Calculated properties

monoclinic Ag(C4H4N2)(NO2) (space group No. 15) was studied in r2SCAN+rVV10 and r2SCAN, where its frequency ω of the strongest infrared-active mode equals 1257 1/cm, its I_IR of the strongest band equals 866 km/mol, its total infrared absorption intensity equals 1840 km/mol and its highest polar longitudinal optical phonon frequency equals 3191 1/cm.
niobium iron antimonide half-Heusler was studied in r²SCAN, where its frequency ω of the strongest infrared-active mode equals 266 1/cm, its I_IR of the strongest band equals 3772 km/mol, its total infrared absorption intensity equals 3978 km/mol and its highest polar longitudinal optical phonon frequency equals 358 1/cm.
rhombohedral MgRh2SnO6 (space group No. 146) was studied in r²SCAN, where its frequency ω of the strongest infrared-active mode equals 546 1/cm, its I_IR of the strongest band equals 1654 km/mol, its total infrared absorption intensity equals 5264 km/mol and its highest polar longitudinal optical phonon frequency equals 658 1/cm.
trigonal MgZnO2 (space group No. 156) was studied in r²SCAN, where its frequency ω of the strongest infrared-active mode equals 405 1/cm, its I_IR of the strongest band equals 742 km/mol, its total infrared absorption intensity equals 2015 km/mol and its highest polar longitudinal optical phonon frequency equals 666 1/cm.
Within r2SCAN+U and HSE06, triclinic Ca3Mg2Fe(CO3)6 (space group No. 2) is found to have a frequency ω of the strongest infrared-active mode of 1428 1/cm, an I_IR of the strongest band of 8035 km/mol, a total infrared absorption intensity of 22477 km/mol and a highest polar longitudinal optical phonon frequency of 1587 1/cm.
Within r2SCAN+rVV10 and r2SCAN, orthorhombic SrLaCuTe3 (space group No. 63) is found to have a frequency ω of the strongest infrared-active mode of 127 1/cm, an I_IR of the strongest band of 373 km/mol, a total infrared absorption intensity of 1043 km/mol and a highest polar longitudinal optical phonon frequency of 175 1/cm.
monoclinic SrAg(SeO3)2 (space group No. 15) was studied in r2SCAN and HSE06, where its frequency ω of the strongest infrared-active mode equals 638 1/cm, its I_IR of the strongest band equals 2374 km/mol, its total infrared absorption intensity equals 5548 km/mol and its highest polar longitudinal optical phonon frequency equals 861 1/cm.
Within r2SCAN+rVV10 and r2SCAN, triclinic AlPSe3S (space group No. 1) is found to have a frequency ω of the strongest infrared-active mode of 363 1/cm, an I_IR of the strongest band of 439 km/mol, a total infrared absorption intensity of 2030 km/mol and a highest polar longitudinal optical phonon frequency of 529 1/cm.
PbAl2Si2O8 (space group C2/c) was studied in r²SCAN, where its frequency ω of the strongest infrared-active mode equals 925 1/cm, its I_IR of the strongest band equals 1343 km/mol, its total infrared absorption intensity equals 9529 km/mol and its highest polar longitudinal optical phonon frequency equals 1151 1/cm.
hexagonal Ce3BeCrS7 (space group No. 173) was studied in r2SCAN+U and PBEsol+U, where its frequency ω of the strongest infrared-active mode equals 163 1/cm, its I_IR of the strongest band equals 1221 km/mol, its total infrared absorption intensity equals 6344 km/mol and its highest polar longitudinal optical phonon frequency equals 534 1/cm.
orthorhombic BaSrMgAsP (space group No. 36) was studied in r2SCAN+rVV10 and r2SCAN, where its frequency ω of the strongest infrared-active mode equals 204 1/cm, its I_IR of the strongest band equals 363 km/mol, its total infrared absorption intensity equals 2028 km/mol and its highest polar longitudinal optical phonon frequency equals 315 1/cm.
monoclinic Hf3O3N2 (space group No. 8) was studied in r²SCAN, where its frequency ω of the strongest infrared-active mode equals 452 1/cm, its I_IR of the strongest band equals 3200 km/mol, its total infrared absorption intensity equals 11235 km/mol and its highest polar longitudinal optical phonon frequency equals 865 1/cm.
TiMnRuSb (space group F-43m) was studied in r²SCAN, where its frequency ω of the strongest infrared-active mode equals 229 1/cm, its I_IR of the strongest band equals 3562 km/mol, its total infrared absorption intensity equals 5498 km/mol and its highest polar longitudinal optical phonon frequency equals 336 1/cm.
Within r²SCAN, monoclinic TaNbO2N2 (space group No. 12) is found to have a frequency ω of the strongest infrared-active mode of 479 1/cm, an I_IR of the strongest band of 4366 km/mol, a total infrared absorption intensity of 17991 km/mol and a highest polar longitudinal optical phonon frequency of 1025 1/cm.
orthorhombic SbAsSe3 (space group No. 62) was studied in r2SCAN+rVV10 and r2SCAN, where its frequency ω of the strongest infrared-active mode equals 79 1/cm, its I_IR of the strongest band equals 1440 km/mol, its total infrared absorption intensity equals 3379 km/mol and its highest polar longitudinal optical phonon frequency equals 241 1/cm.
Within r2SCAN and HSE06, SrMnPF (space group P4/nmm) is found to have a frequency ω of the strongest infrared-active mode of 288 1/cm, an I_IR of the strongest band of 436 km/mol, a total infrared absorption intensity of 1242 km/mol and a highest polar longitudinal optical phonon frequency of 386 1/cm.